We ran r²SCAN on VGeBi (I4mm, No. 107) and found that its unit cell volume is 117.0 Å³, its number of formula units Z is 2 and its volume per atom is 19.51 Å³.
When YNiGa (Pnma) is calculated with r²SCAN, the conventional cell volume (12 atoms) is 213.8 Å³.
We ran r2SCAN+rVV10 on scandium(III) telluride (Fddd, No. 70) and found that its conventional cell volume is 2376 Å³, its number of formula units Z is 16 and its volume per atom is 29.70 Å³.
We ran GGA-PBEsol on MgPb2ZnTe4 (P3m1) and found that its unit cell volume is 295.7 Å³ and its number of atoms in the cell is 8.
We ran PBE0 on wurtzite boron phosphide and found that its unit-cell volume is 46.28 Å³ and its number of atoms in the cell is 4.
When niobium arsenide (R3m, No. 160) is calculated with HSEsol, the unit cell volume (hexagonal axes) is 205.2 Å³, the number of atoms in the cell is 12 and the volume per atom is 17.10 Å³.
We ran GGA-PBEsol on ordered Ta0.75Nb0.25 (Cmcm, No. 63) and found that its volume of the conventional unit cell is 282.5 Å³ and its number of atoms in the cell is 16.
When AlBAs2 (R3m) is calculated with GGA-PBE, the unit cell volume (hexagonal axes) is 224.4 Å³, the number of formula units Z is 3 and the volume per atom is 18.70 Å³.